Calculated properties

Au2In2Bi (No. 164) | PET-MAD-S 1.6 (machine-learned potential) | elastic constant C44 13.07 GPa | highest zone-centre vibration of the computed cell 133.3 cm⁻¹ | Poisson's ratio (Hill average) 0.424 | longitudinal speed of sound in a polycrystal 2.725 km/s | transverse speed of sound in a polycrystal 0.989 km/s | elastic Debye temperature 114.6 K
Mg15Ga (P-6m2) | r2SCAN | colour CIELAB (L*) 96 | colour CIELAB (a*) 0.00 | colour CIELAB (b*) 0.00 | colour CIELAB (C*) 0.00